Simulation summary

Crystal & Symmetry & Case & Method & Result \\
\hline
tetragonal ZrCuP & I4/mmm, no. 139 & - & DFT-r2SCAN & reflectance (450 nm) 45 %; reflectance (550 nm) 48 %; reflectance (633 nm) 45 %; reflectance (650 nm) 45 % \\
orthorhombic In5GaP4Sb2 & C222, no. 21 & uniaxial [010] strain of +1% & DFT-HSE06 & lowest optical phonon at the zone centre (negative if imaginary) 49.20 cm⁻¹ \\
monoclinic V5Mo7 & C2/m, no. 12 & - & DFT-r2SCAN & width of hyperbolic range 0.00 eV; mean interband ε2 from 800 to 2500 nm 44 \\
orthorhombic Nb3Co3Ir2 & Pmmm, no. 47 & 193Ir Mössbauer parameters & DFT-r2SCAN & isomer shift against Ir metal (Ir) 1.62 mm/s \\